{"compound": "TaTiGe2", "space_group": "P2/m", "method": "PET-OMat-S (machine-learned potential)", "unit-cell volume [Å³]": 66.61, "number of atoms in the cell": 4}
{"compound": "SrV2PdO8", "space_group": "P-3", "method": "r2SCAN", "unit-cell volume (Z = 1) [Å³]": 160.5}
{"compound": "NiAg", "space_group": "R-3m", "method": "SevenNet-l3i5 (machine-learned potential)", "unit-cell volume (hexagonal axes, Z = 3) [Å³]": 88.11}
{"compound": "In2SbAl2As5", "space_group": "R3m", "method": "PET-MAD-S 1.6 (machine-learned potential)", "unit-cell volume (hexagonal axes) [Å³]": 814.4, "number of formula units Z": 3}
{"compound": "IrSbSe4", "space_group": "C2/m", "method": "r2SCAN+rVV10", "unit-cell volume (Z = 2) [Å³]": 286.4, "volume per atom [Å³]": 23.87}
{"compound": "RbCu4Se3", "space_group": "P4/mmm", "method": "r2SCAN", "unit-cell volume (8 atoms) [Å³]": 161.1}
{"compound": "LiZnCoF6", "space_group": "P42nm", "method": "PBE+U", "unit-cell volume (Z = 2) [Å³]": 203.8}
{"compound": "LiPt2Be", "space_group": "Fm-3m", "method": "PBEsol", "unit-cell volume [Å³]": 183.4, "number of atoms in the cell": 16}
{"compound": "defect chalcopyrite CdAl2Te4", "method": "LDA", "unit-cell volume (14 atoms) [Å³]": 431.8}
{"compound": "Mg5S3Se2", "space_group": "R3m", "method": "PET-MAD-S 1.6 (machine-learned potential)", "unit-cell volume (hexagonal axes) [Å³]": 723.6, "number of atoms in the cell": 30}
{"compound": "BaCu4S4", "space_group": "I4/m", "method": "r2SCAN", "unit-cell volume (Z = 2) [Å³]": 339.1}
{"compound": "orthorhombic indium monosulfide", "method": "PBEsol+D3", "unit-cell volume [Å³]": 179.7, "number of formula units Z": 4}
{"compound": "Hf3ZrC2", "space_group": "R-3m", "method": "r2SCAN", "unit-cell volume (hexagonal axes) [Å³]": 601.2, "number of formula units Z": 6, "volume per atom [Å³]": 16.70}
{"compound": "MoPt2-type VNi2", "method": "HSE06", "unit-cell volume (Z = 2) [Å³]": 66.01, "volume per atom [Å³]": 11.00}
{"compound": "Rh3Al", "space_group": "I4/mmm", "method": "PBEsol", "unit-cell volume (8 atoms) [Å³]": 108.0}
{"compound": "zirconium germanate (ZrGeO4)", "space_group": "Cmmm", "method": "WC", "unit-cell volume [Å³]": 133.3, "number of atoms in the cell": 12, "volume per atom [Å³]": 11.11}
{"compound": "PuWN3", "space_group": "R3c", "method": "r2SCAN", "unit-cell volume (hexagonal axes) [Å³]": 376.2, "number of formula units Z": 6}
{"compound": "L12 Ni3Pd", "method": "PBE", "unit-cell volume [Å³]": 48.47, "number of atoms in the cell": 4}
{"compound": "InSi3C3N", "space_group": "Pm", "method": "SCAN+rVV10", "unit-cell volume [Å³]": 90.39, "number of atoms in the cell": 8}
{"compound": "Zn2SSe", "space_group": "P3m1", "method": "LDA", "unit-cell volume [Å³]": 80.94, "number of atoms in the cell": 4, "volume per atom [Å³]": 20.23}
{"compound": "CaPt2GaSi", "space_group": "P4/nmm", "method": "PBEsol", "unit-cell volume (Z = 2) [Å³]": 177.3}
{"compound": "YCrO4F", "space_group": "P21/c", "method": "r2SCAN", "unit-cell volume (Z = 4) [Å³]": 367.1}
{"compound": "cubic EuHfO3", "method": "r2SCAN", "unit-cell volume (5 atoms) [Å³]": 69.55, "volume per atom [Å³]": 13.91}
{"compound": "L12 Fe3Ge", "method": "r2SCAN", "unit-cell volume [Å³]": 49.16, "number of atoms in the cell": 4}